DFT results

We ran r2SCAN on Sc2MnInC [P4/mmm] and found that its Sc-site V_zz is -8.52 ×10²¹ V/m², its scandium electric field gradient (EFG) asymmetry parameter is 0.10, its absolute value of the nuclear quadrupole coupling constant of scandium is 45.3 MHz, its highest-frequency Sc NQR line is 9.70 MHz, its Mn-site V_zz is -11.4 ×10²¹ V/m² and its manganese electric field gradient (EFG) asymmetry parameter is 0.00.